First-principles data

Ag4Li2Te3 in P2/c was studied in Meep, on r²SCAN+D4 with the gap of HSE06, where its extinction ratio of the wire grid at 248 nm equals 39.6 dB and its wire-grid transmission for the passed polarisation at 248 nm equals 41 %.
Within Meep, on PBEsol, BaNb5O9Ta2 in P4/mmm (gap: HSE06, wavelength: 248, period: 100, width: 30, height: 150) is found to have an extinction ratio of the wire grid at 248 nm of 29.5 dB and a wire-grid transmission for the passed polarisation at 248 nm of 45 %.
Within Meep, on r²SCAN+rVV10 with the gap of HSE06, HfIrPtSb2Sc in Pmm2 (gap: HSE06, wavelength: 248, period: 100, width: 30, height: 150) is found to have an extinction ratio of the wire grid at 248 nm of 42.2 dB and a wire-grid transmission for the passed polarisation at 248 nm of 40 %.